Calculated properties

* amorphous Hf54Al23Sr23 oxynitride with 50% N: r²SCAN+rVV10 (remark: a learned potential made the glass) minimum thermal conductivity κ_min at 300 K from the Cahill model 0.85 W m-1 K-1, Cahill minimum lattice thermal conductivity κ_min at high temperature 0.93 W m-1 K-1, longitudinal sound velocity 4.79 km s⁻¹, shear wave speed 2.52 km s⁻¹
* amorphous Hf₀.₅₆La₀.₄₄O₁.₂₀₈N₀.₃₈₁: r²SCAN+rVV10 (remark: a learned potential made the glass) minimum thermal conductivity κ_min at 300 K from the Cahill model 0.76 W m-1 K-1, Cahill minimum lattice thermal conductivity κ_min at high temperature 0.82 W m-1 K-1, longitudinal sound velocity 4.46 km s⁻¹, shear wave speed 2.24 km s⁻¹
* amorphous B₆₀C₇H₃₃ (at.%, 1.481 g/cm3): r²SCAN+rVV10 (remark: a learned potential made the glass; the alloy has partly unmixed) minimum thermal conductivity κ_min at 300 K from the Cahill model 1.7 W m-1 K-1, Cahill minimum lattice thermal conductivity κ_min at high temperature 2.4 W m-1 K-1, longitudinal sound velocity 8.13 km s⁻¹, shear wave speed 5.04 km s⁻¹
* amorphous Al₀.₅Ba₀.₂₄Hf₀.₁₈La₀.₀₈O₁.₀₃₃N₀.₂₉₁: r²SCAN+rVV10 (remark: a learned potential made the glass) minimum thermal conductivity κ_min at 300 K from the Cahill model 0.82 W m-1 K-1, Cahill minimum lattice thermal conductivity κ_min at high temperature 0.90 W m-1 K-1, longitudinal sound velocity 4.76 km s⁻¹, shear wave speed 2.53 km s⁻¹
* amorphous Si₂₃As₁₇Te₆₀: r²SCAN+rVV10 (remark: a learned potential made the glass; its conductivities tend to be high) minimum thermal conductivity κ_min at 300 K from the Cahill model 0.25 W m-1 K-1, Cahill minimum lattice thermal conductivity κ_min at high temperature 0.25 W m-1 K-1, longitudinal sound velocity 2.24 km s⁻¹, shear wave speed 1.24 km s⁻¹
* amorphous Si₂₉Se₇₁: r²SCAN+rVV10 (remark: a learned potential made the glass; its conductivities tend to be high) minimum thermal conductivity κ_min at 300 K from the Cahill model 0.25 W m-1 K-1, Cahill minimum lattice thermal conductivity κ_min at high temperature 0.26 W m-1 K-1, longitudinal sound velocity 2.20 km s⁻¹, shear wave speed 1.20 km s⁻¹
* amorphous (ZnO)₀.₄₀₉(In₂O₃)₀.₁₃₆(SnO₂)₀.₂₅(MgO)₀.₂₀₅: r²SCAN+rVV10 (remark: a learned potential made the glass) minimum thermal conductivity κ_min at 300 K from the Cahill model 0.95 W m-1 K-1, Cahill minimum lattice thermal conductivity κ_min at high temperature 1.1 W m-1 K-1, longitudinal sound velocity 5.12 km s⁻¹, shear wave speed 2.62 km s⁻¹
* amorphous (HfO₂)₀.₆₅₂(GeO₂)₀.₂₄₃(Ta₂O₅)₀.₁₀₅: r²SCAN+rVV10 (remark: a learned potential made the glass) minimum thermal conductivity κ_min at 300 K from the Cahill model 0.85 W m-1 K-1, Cahill minimum lattice thermal conductivity κ_min at high temperature 0.93 W m-1 K-1, longitudinal sound velocity 4.41 km s⁻¹, shear wave speed 2.34 km s⁻¹
* amorphous (ZnO)₀.₈(HfO₂)₀.₂: r²SCAN+rVV10 (remark: a learned potential made the glass) minimum thermal conductivity κ_min at 300 K from the Cahill model 0.90 W m-1 K-1, Cahill minimum lattice thermal conductivity κ_min at high temperature 1.0 W m-1 K-1, longitudinal sound velocity 4.86 km s⁻¹, shear wave speed 2.36 km s⁻¹
* amorphous (Nb₂O₅)₀.₅₅(TeO₂)₀.₄₅: r²SCAN+rVV10 (remark: a learned potential made the glass) minimum thermal conductivity κ_min at 300 K from the Cahill model 0.74 W m-1 K-1, Cahill minimum lattice thermal conductivity κ_min at high temperature 0.79 W m-1 K-1, longitudinal sound velocity 4.02 km s⁻¹, shear wave speed 2.33 km s⁻¹
* amorphous Hf70Y30 oxide: r²SCAN+rVV10 (remark: a learned potential made the glass) minimum thermal conductivity κ_min at 300 K from the Cahill model 0.91 W m-1 K-1, Cahill minimum lattice thermal conductivity κ_min at high temperature 1.0 W m-1 K-1, longitudinal sound velocity 4.98 km s⁻¹, shear wave speed 2.53 km s⁻¹
* amorphous O0.5714In0.1429Ga0.1429Zn0.1429: r²SCAN+rVV10 (remark: a learned potential made the glass) minimum thermal conductivity κ_min at 300 K from the Cahill model 0.94 W m-1 K-1, Cahill minimum lattice thermal conductivity κ_min at high temperature 1.1 W m-1 K-1, longitudinal sound velocity 5.06 km s⁻¹, shear wave speed 2.54 km s⁻¹
* amorphous Sb22Ge20Se58: r²SCAN+rVV10 (remark: a learned potential made the glass; its conductivities tend to be high) minimum thermal conductivity κ_min at 300 K from the Cahill model 0.27 W m-1 K-1, Cahill minimum lattice thermal conductivity κ_min at high temperature 0.28 W m-1 K-1, longitudinal sound velocity 2.32 km s⁻¹, shear wave speed 1.24 km s⁻¹
* amorphous Si79Al21 oxynitride with 27% N: r²SCAN+rVV10 (remark: a learned potential made the glass) minimum thermal conductivity κ_min at 300 K from the Cahill model 1.3 W m-1 K-1, Cahill minimum lattice thermal conductivity κ_min at high temperature 1.6 W m-1 K-1, longitudinal sound velocity 7.34 km s⁻¹, shear wave speed 4.22 km s⁻¹
* amorphous (SiO₂)₀.₇₄₂(Al₂O₃)₀.₁₂₄(CaO)₀.₁₃₅: r²SCAN+rVV10 (remark: a learned potential made the glass; the cells have voids) minimum thermal conductivity κ_min at 300 K from the Cahill model 1.1 W m-1 K-1, Cahill minimum lattice thermal conductivity κ_min at high temperature 1.2 W m-1 K-1, longitudinal sound velocity 5.86 km s⁻¹, shear wave speed 3.41 km s⁻¹
* amorphous As₂₄Sb₂₄Te₂₉Se₂₃: r²SCAN+rVV10 (remark: a learned potential made the glass; its conductivities tend to be high) minimum thermal conductivity κ_min at 300 K from the Cahill model 0.25 W m-1 K-1, Cahill minimum lattice thermal conductivity κ_min at high temperature 0.26 W m-1 K-1, longitudinal sound velocity 2.25 km s⁻¹, shear wave speed 1.19 km s⁻¹